Calculated properties

When Ag9 Bi1 In1 Sn1 (P3m1) is calculated with PET-OMAD-S (machine-learned potential), the unit-cell volume is 222.5 Å³ and the number of formula units Z is 1.

We ran r²SCAN on CuIr2O6 (P321) and found that its unit cell volume is 272.2 Å³ and its number of atoms in the cell is 27.

We ran SevenNet-0 (machine-learned potential) on N2 Sb1 Sc4 Te1 (P-6m2) and found that its cell volume (Z = 1) is 136.8 Å³.

When Cd2 S5 Se1 Zn4 (P1) is calculated with PBEsol, the cell volume V (Z = 1) is 256.7 Å³.

When Sb2 Se1 (I41/amd) is calculated with PBEsol, the unit cell volume (12 atoms) is 335.5 Å³ and the volume per atom is 27.96 Å³.

When Al8 Co1 Fe2 (C2/m) is calculated with r²SCAN, the cell volume (Z = 2) is 314.4 Å³.

We ran PBEsol on hexagonal VB2 and found that its volume of the unit cell (Z = 1) is 22.99 Å³.

When Fe1 Mg1 Ni1 Se4 Sn1 (P-4m2) is calculated with r²SCAN+rVV10, the unit cell volume (16 atoms) is 346.7 Å³.

We ran r²SCAN on Hf2 O1 Ti2 (P4/mmm) and found that its cell volume V is 80.44 Å³ and its number of atoms in the cell is 5.

We ran PBEsol on Bi1 O6 Pb1 Sb1 (P312) and found that its volume of the unit cell (Z = 1) is 138.0 Å³ and its volume per atom is 15.33 Å³.

When hcp Ni (P63/mmc) is calculated with r²SCAN, the conventional cell volume (2 atoms) is 21.11 Å³.

When Be3 Ta1 (R-3m) is calculated with r²SCAN, the volume of the unit cell (hexagonal axes) is 373.7 Å³ and the number of formula units Z is 9.

We ran PBEsol on Fe4 Ga1 In1 Ni2 (P-4m2) and found that its conventional cell volume is 97.39 Å³, its number of atoms in the cell is 8 and its volume per atom is 12.17 Å³.

We ran r²SCAN on HgCd2Sn2Te5 (Imm2) and found that its conventional cell volume is 594.6 Å³, its number of formula units Z is 2 and its volume per atom is 29.73 Å³.

When SrMgF4 (P21) is calculated with HSE06+D3, the cell volume V is 936.0 Å³ and the number of atoms in the cell is 72.

When Al2 Ga2 N5 Sc1 (P1) is calculated with PBE, the unit cell volume is 193.1 Å³, the number of formula units Z is 2 and the volume per atom is 9.653 Å³.